formula & symmetry & method & result \\
\hline
Cu$_{2}$Au$_{3}$Sn & C2/m, monoclinic & PET-OMAD-S (machine-learned potential) & cell volume V (12 atoms) 194.6 Å³; volume per atom 16.21 Å³ \\
orthorhombic perovskite caesium lead chloride & - & r2SCAN+rVV10 & cell volume V (Z = 4) 691.2 Å³ \\